crystal	space group	case	functional	remark	result
Ba3Pt8Zn	R3m	-	r²SCAN	-	mean imaginary dielectric constant ε₂ due to interband transitions at wavelengths of 800 to 2500 nm 24
GaS2	P-1	-	HSE	-	calculated lowest direct bandgap 2.15 eV; theoretical density 2.78 g/cm3; signed distance to the hull of all other phases (positive above) 102 meV/atom
Fe68Zr20Co12 metallic glass (at.%)	-	-	r²SCAN	a learned potential made the glass; this method failed its lab check	vibrational contribution to the thermal conductivity at 300 K 0.80 W/m·K
MgNi2TeO6	P21/c	for T = 300 K	r2SCAN+U	-	phonon thermal conductivity in the a direction inside one 100 nm grain 2.2 W/m·K; κ_L ∥ b (within one 100 nm grain) 1.9 W/m·K; intragrain lattice thermal conductivity along c for a grain size of 100 nm 1.8 W/m·K
ZrTa(PO4)3	R3c	-	r²SCAN	-	maximum Pockels coefficient r_max 1.14 pm/V; (n³r)_max 5.62 pm/V; largest n³r divided by the dielectric constant along the field 0.62 pm/V
LiPuH2Cl8	P-1	-	r2SCAN+rVV10 shifted to the HSE06 gap	-	long-wavelength index of refraction 1.87; optical permittivity ε_opt 3.51; refractive index at 589 nm 1.97; optical birefringence (λ → ∞) 0.074; refractive-index anisotropy at 589 nm 0.077; direct absorption onset at α = 1 μm⁻¹ 2.78 eV
Be3Hg2ZnSe6	P3m1	-	r²SCAN	-	theoretical density 6.126 g/cm3; avg. NN distance r_NN 2.346 Å; lattice constant a 3.896 Å; c 19.95 Å; mean first-shell distance at the Se site 2.410 Å
Sc3In3GaN7	R3m	(0001) in-plane biaxial strain of +1%, no out-of-plane cell relaxation	r²SCAN	-	calculated bandgap 1.07 eV
NiAu2InO6	C2/c	-	r2SCAN+U	-	V_zz at the Ni nucleus 2.02 ×10²¹ V/m²; magnitude of the Ni quadrupole coupling constant 7.93 MHz; highest ν_NQR(Ni) 4.00 MHz; V_zz at the In nucleus 14.2 ×10²¹ V/m²; (V_xx − V_yy)/V_zz at the In site 0.31
Nb4GaSi	P4/mcc	-	r²SCAN	-	free-carrier plasma energy without interband screening 3.51 eV; lowest unscreened intraband plasma energy over electric-field directions 2.96 eV; lowest volume plasmon energy E_p 19.43 eV; solar absorptivity of the opaque material 41 %; T_lum (film thickness 10 nm) 18 %; hyperbolic bandwidth 0.00 eV
La2Ag2O5	C2/m	-	EV93	-	DOS within ~0.2 eV of E_F 0.278 states/eV per atom
Hf2S	P63/mmc	-	r²SCAN	-	elongation of the crystal's equilibrium form 1; degree of flatness of the equilibrium particle shape 1.17; area fraction of the dominant facet family in the Wulff shape 35 %; weighted surface energy of the Wulff shape 1.772 J m-2; energy of formation for a particle 5 nanometres in size -0.895 eV per atom; Wulff crystal sphericity 0.93
Zr3Pd12In	P4/mmm	-	r²SCAN	-	N(E_F) 0.15 per eV per atom
HfAu4In	C2/m	-	r²SCAN	-	imaginary dielectric function ε_2 (interband only) at 3 eV 15; imaginary dielectric function ε_2 (interband only) at 5 eV 7.6
Hf2Pd2InBi	I-42d	-	r²SCAN	-	distance between the nearest hafnium and palladium atoms 2.72 Å; distance between the nearest palladium and indium atoms 2.76 Å; distance between the nearest palladium and bismuth atoms 2.78 Å
a-(Ga2O3)0.613(ZnO)0.387	-	-	r2SCAN+rVV10	a learned potential made the glass; this method failed its lab check; its conductivities tend to be low	Allen–Feldman thermal conductivity κ_AF at T = 600 K 0.930 W/m·K
GaPS2TeSe	P1	fixed AlPS2TeSe cell	GGA-PBEsol	-	lowest zone-center optical phonon frequency (negative if imaginary) 57.80 1/cm; average electronic part of the relative permittivity 8.183; mean long-wavelength refractive index 2.861
CuH10As4O16	P-1	-	r2SCAN+rVV10	-	magnetic moment 0.00 μB per atom
BaCu2S2	I41/amd	-	r²SCAN	-	DOS effective mass m_d* of the conduction band 0.45 mₑ; N_c at 300 K 7.5e+18 cm^-3; energy difference between the first and second conduction bands 0.00 eV; hole effective mass 1.1 mₑ; hole density-of-states effective mass 3.1 mₑ; valence-band effective DOS at 300 K 1.4e+20 cm^-3
AgAl27Sn14Te14	P1	-	HSEsol	-	atomic volume 29.4 A^3/atom
Y6RuCl10	P-1	-	r2SCAN+rVV10	-	distance to the convex hull 23 meV/atom; atomisation energy per atom 4.89 eV per atom; theoretical density 3.56 g/cm3
CaNbO3	P-1	-	r²SCAN	-	elastic constant C24 0.1 GPa; elastic constant C25 7.7 GPa; elastic constant C26 2.4 GPa; elastic constant C34 -6.0 GPa; elastic constant C35 -21.1 GPa; elastic constant C36 -2.2 GPa
germanium nitride	P31c	nitrogen vacancy (V_{N}), equilibrated with the material's decomposition phases, lattice site 6c (0.0, 0.68, 0.04)	r2SCAN with HSE06 band edges	further charges may be stable	defect formation energy E^f for a mid-gap Fermi level 2.71 eV
Pa2NHSe2	Ibam	-	r²SCAN	-	average Bader charge of Pa 2.20 e; average Bader charge of N -1.59 e; average Bader charge of H -0.63 e; average Bader charge of Se -1.09 e
Ag3AuS2	I4132	-	r2SCAN with spin–orbit coupling	-	magnitude of the valence-band spin splitting 8 meV; CB spin splitting 0.00 meV; conduction band spin splitting parameter α_c 0.07 eV Å
CsRbPdI4	Pmmm	-	r2SCAN+rVV10 shifted to the HSE06 gap	-	long-wavelength index of refraction 1.93; optical permittivity ε_opt 3.74; refractive index at 589 nm 2.07; optical birefringence (λ → ∞) 0.324; refractive-index anisotropy at 589 nm 0.477; direct absorption onset at α = 1 μm⁻¹ 2.73 eV
Na6Al2As3P	Cm	-	PET-OMAD-S+D3(BJ) (machine-learned potential)	doubtful: it relaxed to a cell whose proportions differ from the given one's by over 8%	speed of sound (shear waves, polycrystal) 2.359 km/s; θ_D from the mean sound velocity 281.0 K
ScRuPtZn	Pmmm	-	r²SCAN	-	mean imaginary dielectric constant ε₂ due to interband transitions at wavelengths of 800 to 2500 nm 27
HfNi6Sb	P4/mmm	-	r²SCAN	-	atomic volume 12.6 A^3/atom
Pd4Pt7In	P-1	-	r²SCAN	-	atomic volume 15.5 A^3/atom
Ag2Zn5Ga5	C2/m	-	r²SCAN	-	Ag 4d electron count per atom (filled states) 9.8; occupied Ag 4d band centre relative to E_F -5.61 eV; Zn 3d electron count per atom (filled states) 10; occupied Zn 3d band centre relative to E_F -7.97 eV; Ga 4s electron count per atom (filled states) 1.4; occupied Ga 4s band centre relative to E_F -6.24 eV
AlGaN (Al fraction 0.8125)/AlGaN (Al fraction 0.1875) heterojunction, pseudomorphic on Al0.1875Ga0.8125N(0001)	-	-	HSE06 with spin–orbit coupling	-	conduction band lineup (Al0.1875Ga0.8125N measured from Al0.8125Ga0.1875N) -0.806 eV; calculated energy gap of Al0.8125Ga0.1875N 4.765 eV; calculated energy gap of Al0.1875Ga0.8125N 3.603 eV